| Compound | Space group | Theory | Result |
|---|---|---|---|
| Nb3CN2 | Amm2 | DFT (PBE) | volume of the unit cell 141.3 Å³; number of atoms in the cell 12 |
| Ga5AlN6 | R3, no. 146 | PET-OMAD-S (machine-learned potential) | volume of the unit cell (hexagonal axes, 36 atoms) 404.2 Å³ |